First-principles data

## B4 zinc oxide, Na_Zn–S_O
r2SCAN meta-GGA results
metastable transition level ε(4+/3+) measured from the VBM: -0.64 eV
metastable transition level ε(3+/2+) measured from the VBM: 0.04 eV
metastable transition level ε(2+/+) measured from the VBM: -0.40 eV

## h-boron nitride, Al_B
r2SCAN meta-GGA results
metastable transition level ε(0/-) measured from the VBM: 4.56 eV

## alpha-aluminum oxide, N_O–Zr_Al
HSE06 hybrid DFT results
remark: N_O–Zr_Al(+4) may not be converged; the host may rearrange around N_O–Zr_Al(+4)
metastable transition level ε(4+/3+) measured from the VBM: 1.27 eV
metastable transition level ε(4+/3+) measured down from the CBM: 6.83 eV

## monoclinic zirconium dioxide in P2₁/c, #14, Ga_Zr–Y_Zr
r2SCAN meta-GGA results
metastable transition level ε(-/2-) measured from the VBM: 0.53 eV

## HfZrO4 in Pc, Mg on Hf's site next to interstitial H, an ordered alloy
r2SCAN meta-GGA results
metastable transition level ε(0/-) measured from the VBM: 0.19 eV
metastable transition level ε(2-/3-) measured from the VBM: 2.50 eV

## InGaZnO₄ (IGZO) in P2/m, #10, Al_Ga–N_O, modeled as an ordered alloy
r2SCAN meta-GGA results
remark: Al_Ga–N_O(+4) has rearranged away from the named sites; Al_Ga–N_O(+4) may not be converged
metastable transition level ε(4+/3+) measured from the VBM: 0.25 eV

## zinc-blende CdTe in F-43m, Ga on Cd's site next to In on Cd's site
r2SCAN meta-GGA results
metastable transition level ε(2+/+) measured from the VBM: 1.08 eV
metastable transition level ε(+/0) measured from the VBM: 1.07 eV

## zircon-type hafnium silicate, V_Si
HSE06 hybrid DFT results
remark: v_Si(+2) can rearrange into a lower defect; the host may rearrange around v_Si(+2); v_Si can rearrange into a lower defect
metastable transition level ε(2+/+) measured from the VBM: 0.54 eV
metastable transition level ε(2+/+) measured down from the CBM: 6.70 eV

## α-tin monoxide in P4/nmm, #129, F_O–Y_Sn
r2SCAN meta-GGA results
remark: F_O–Y_Sn(0) has rearranged away from the named sites
metastable transition level ε(+/0) measured from the VBM: 0.04 eV

## monoclinic hafnia in P2₁/c, #14, C_O–Cuᵢ
r2SCAN meta-GGA results
remark: the host may rearrange around C_O–Cu_i(-3); a level of C_O–Cu_i may be missing
metastable transition level ε(2-/3-) measured from the VBM: 4.28 eV

## zinc-blende SiGe in F-43m, Sn on Ge's site next to interstitial F, an ordered alloy
HSE06 hybrid DFT results
remark: Sn_Ge–F_i(0) may not be converged
metastable transition level ε(+/0) measured from the VBM: 0.65 eV
metastable transition level ε(+/0) measured down from the CBM: 0.45 eV
metastable transition level ε(0/-) measured from the VBM: 0.12 eV
metastable transition level ε(0/-) measured down from the CBM: 0.98 eV

## anatase TiO2 in I41/amd, N on O's site next to Y on Ti's site
HSE06 hybrid DFT results
remark: N_O–Y_Ti(+6) may not be converged; the host may rearrange around N_O–Y_Ti(+6)
metastable transition level ε(6+/5+) measured from the VBM: 1.66 eV
metastable transition level ε(6+/5+) measured down from the CBM: 1.98 eV

## 4H-silicon carbide, As_Si–Si_C
HSE06 hybrid DFT results
remark: As_Si–Si_C can rearrange into a lower defect
metastable transition level ε(0/-) measured from the VBM: 3.07 eV
metastable transition level ε(0/-) measured down from the CBM: 0.07 eV

## β-gallium(III) oxide, Be_Ga–N_O
HSE06 hybrid DFT results
metastable transition level ε(0/-) measured from the VBM: 2.00 eV
metastable transition level ε(0/-) measured down from the CBM: 2.18 eV

## hexagonal La2O3 in P-3m1, Ge on La's site next to Hf on La's site
r2SCAN meta-GGA results
remark: the host may rearrange around Ge_La–Hf_La(-2)
metastable transition level ε(-/2-) measured from the VBM: 3.49 eV

## ZrSiO4 in I41/amd, F on O's site next to N on O's site
HSE06 hybrid DFT results
remark: the host may rearrange around F_O–N_O(-2)
metastable transition level ε(-/2-) measured from the VBM: 5.57 eV
metastable transition level ε(-/2-) measured down from the CBM: 0.89 eV